PBEsol+DMFT run on SnCr3 (Pm-3n) finished: electronic specific heat coefficient = 13.004 mJ/(mol K²)
PBEsol+DMFT run on AlTi2C MAX phase finished: electronic specific heat coefficient = 3.312 mJ/(mol K²); vs observed: Sommerfeld coefficient 4.6 mJ/(mol K²) (MAX phase, low-temperature heat capacity)
r2SCAN+rVV10 run on Ca4P2Te (I-42d) finished: phonon contribution to the entropy (T = 50 K) = 20.3 J/(mol K), phonon contribution to the entropy (T = 100 K) = 72.8 J/(mol K), phonon contribution to the entropy (T = 200 K) = 165.2 J/(mol K), phonon contribution to the entropy (T = 298 K) = 228.2 J/(mol K), phonon contribution to the entropy (T = 600 K) = 346.5 J/(mol K), phonon contribution to the entropy (T = 1000 K) = 434.7 J/(mol K)
r²SCAN run on Ni4ZrHf2As4 (Pm) finished: distance to the convex hull = 20 meV per atom, cohesion energy = 5.22 eV atom⁻¹, density of states at the Fermi energy = 0.16 per eV per atom, bare Sommerfeld coefficient = 4.2 mJ/(mol K²), volumetric mass density = 9.34 g cm⁻³, E_form (SOC) = -0.807 eV atom⁻¹
r²SCAN run on Al2Mg (P6_3/mmc) finished: distance to the convex hull = 0.0 meV per atom, cohesion energy = 2.98 eV atom⁻¹, density of states at the Fermi energy = 0.35 per eV per atom, bare Sommerfeld coefficient = 2.49 mJ/(mol K²), volumetric mass density = 2.36 g cm⁻³
r²SCAN run on Hf3TaNi2 (Fmm2) finished: distance to the convex hull = 48 meV per atom, cohesion energy = 6.35 eV atom⁻¹, density of states at the Fermi energy = 0.74 per eV per atom, bare Sommerfeld coefficient = 10.50 mJ/(mol K²), volumetric mass density = 13.57 g cm⁻³, E_form (SOC) = -0.295 eV atom⁻¹
PBEsol+DMFT run on Sn3Ni2Cu4Sb3 (R32), +1% biaxial strain in the (11-20) plane finished: electronic specific heat coefficient = 13.06 mJ/(mol K²)
r²SCAN run on Aurivillius-phase calcium bismuth tantalate (CaBi2Ta2O9) (Cmc2_1) finished: isochoric molar heat capacity at 50 K = 57 J/(mol K), isochoric molar heat capacity at 100 K = 132 J/(mol K), isochoric molar heat capacity at 200 K = 230 J/(mol K), isochoric molar heat capacity at 298 K = 277 J/(mol K), isochoric molar heat capacity at 600 K = 326 J/(mol K), isochoric molar heat capacity at 1000 K = 340 J/(mol K)